Task: estimate the r²SCAN result for triclinic calcium pyroborate (space group P$\bar{1}$).
Answer: effective hole mass 7° away from the [1$\bar{1}$1] direction 2.2 m0, effective hole mass 5° away from the [011] direction 4.7 m0 and effective mass of holes at 28° to the bc-plane normal 42 m0

Q: What does r2SCAN+U give for CaVP2O7 (space group P-1)?
A: The hole eff. mass (b direction) is 35 m0.

Task: estimate the r2SCAN+rVV10 result for orthorhombic GdI$_3$·9H$_2$O (space group Pmmn).
Answer: m*$_h$,a 2.3 m0 and hole eff. mass (b direction) 13 m0

Task: estimate the r2SCAN+rVV10 result for monoclinic HIO$_2$Pb$_2$ (space group C2/m).
Answer: hole eff. mass (b direction) 0.35 m0 and m$_h$* along c 20 m0